Computed values

Cr₉C₇N₂ (space group No. 71), (332) surface plane
functional: r2SCAN meta-GGA
surface energy: 1.94 J/m2

Pd5P (space group C2/m), (11-3) surface
functional: r2SCAN meta-GGA
surface energy: 1.43 J/m2